Calculated properties

rhombohedral F8 K3 Zn2 (R-3m) / r2SCAN / site moments (Zn) 0.12 μB
Mg3Ir3Zn2B (P-62m) / r2SCAN (remark: metallic, and in good metals electrons carry most of the heat) / bulk over shear modulus 1.85 / longitudinal sound speed 5.05 km/s / transverse sound speed 2.83 km/s / mean sound speed 3.15 km/s / Debye temperature 392 K / minimum lattice thermal conductivity 1.0 W/(m K)
wurtzite BP, ε_[0001] = -1.2%, uniaxial / LDA / theoretical band gap 0.93 eV [experiment: unstrained BP (phase not stated): band gap = 2.1 eV (approximate value)]
orthorhombic Cu1 Sc2 Se1 (Cmcm) / HSE06 (remark: without scattering by electrons; metallic, and in good metals electrons carry most of the heat; the lattice part leaves out scattering by electrons, so may be too high) / lattice thermal conductivity along a at 300 K by the Boltzmann equation in HSE06 8.16 W/(m K) / lattice thermal conductivity along b at 300 K by the Boltzmann equation in HSE06 2.64 W/(m K) / lattice thermal conductivity along c at 300 K by the Boltzmann equation in HSE06 9.29 W/(m K) / mean lattice thermal conductivity with one isotope of each element at 300 K by the Boltzmann equation in HSE06 6.82 W/(m K) / lattice thermal conductivity in its best direction at 300 K by the Boltzmann equation in HSE06 9.29 W/(m K)
orthorhombic CsPbBr₃ / HISS / theoretical band gap 3.98 eV
monoclinic Cu6 S8 Se4 Sn3 Zn3 (Cm) / r2SCAN with HSE06 band edges / p type limit above valence band 0.07 eV / n type limit below conduction band 0.39 eV
hexagonal As2 Ni1 Ta6 (P-62m) / vdW-DF2 / density of states within about 0.2 eV of the Fermi level 0.792 states/eV per atom
CaMg3(CO3)4 (R32) / r2SCAN / electron mass (in the ab plane) 1.6 m_e / electron mass (along c) 2.1 m_e
tetragonal Ag2 Hg1 Sn1 Te4 (I-4) / Boltzmann transport at a constant relaxation time (r2SCAN's bands fitted to HSE06's, with spin-orbit coupling) / peak power factor with electrons at 300 K for 10 fs 0.7 μW/(cm K²) / peak power factor with electrons at 300 K for 10 fs along the best axis 0.7 μW/(cm K²) / peak power factor with holes at 300 K for 10 fs 4.7 μW/(cm K²) / peak power factor with holes at 300 K for 10 fs along the best axis 4.7 μW/(cm K²) / conductivity mass with 10²⁰ electrons per cm³ at 300 K 0.26 mₑ / Seebeck coefficient with 10²⁰ electrons per cm³ at 300 K from the bands alone -51 μV/K
monoclinic Cd1 Mg5 O6 (C2/m), cadmium-site lithium (Li(Cd)) / r2SCAN with HSE06 band edges (remark: further charges may be stable) / unpaired electrons (charge 0) 1 / unpaired electrons (charge -1) 0.00
BAs(110)/SrCaGe(001) interface / r2SCAN+rVV10 / work of separation 0.92 J/m² / shortest distance across 2.53 Å / interface dipole 2.39 eV
monoclinic Ac1 La1 S2 Se2 Tl2 (P2/m), sheared by +1.5% between the [010] and [100] axes / r2SCAN / mean distance to the nearest neighbour 3.049 Å / shortest distance from Ac to its first shell of neighbours 2.996 Å / longest distance from Ac to its first shell of neighbours 3.108 Å
tetragonal Ni2 Pt1 Rh1 (I-4m2), (100) surface plane, thickness t = 3.6 Å / PBEsol+SOC / work function 5.22 eV
trigonal Ir1 Np1 O6 Pb1 (P-31c) / r2SCAN / nearest neighbours (Ir–O) 2.00 Å / nearest neighbours (Np–O) 2.09 Å / nearest neighbours (Pb–O) 2.52 Å
monoclinic ordered ScPtIn₀.₅Ga₁.₅ (Cm) / r2SCAN / resistivity times mean free path along worst axis 25.3 ×10⁻¹⁶ Ω m²
tetragonal Pd1 V5 (P4/mmm) / LDA / density of states within about 0.4 eV of the Fermi level 1.208 states/eV per atom